Calculated properties

Ir(111)/single-layer antimonene | r2SCAN+rVV10 | unrelaxed interfacial cleavage energy: 1.881 J/m² | out-of-plane spacing between the 2D layer and the electrode: 2.386 angstrom | WF of the contact: 5.622 eV | E_vac(with sheet) − E_vac(without sheet): -1.095 eV
NbS2/single-layer GaSe | r2SCAN+rVV10 | unrelaxed interfacial cleavage energy: 0.265 J/m² | out-of-plane spacing between the 2D layer and the electrode: 3.34 angstrom | WF of the contact: 6.294 eV | E_vac(with sheet) − E_vac(without sheet): -0.552 eV
Ti(0001)/single-layer PtS2 | r2SCAN+rVV10 (remark: the sheet didn't stay whole) | unrelaxed interfacial cleavage energy: 5.96 J/m² | out-of-plane spacing between the 2D layer and the electrode: 1.78 angstrom | WF of the contact: 4.62 eV | E_vac(with sheet) − E_vac(without sheet): 1.15 eV
Ta(100)/single-layer GaSe | r2SCAN+rVV10 (remark: the sheet didn't stay whole) | unrelaxed interfacial cleavage energy: 5.39 J/m² | out-of-plane spacing between the 2D layer and the electrode: 1.61 angstrom | WF of the contact: 3.99 eV | E_vac(with sheet) − E_vac(without sheet): 1.15 eV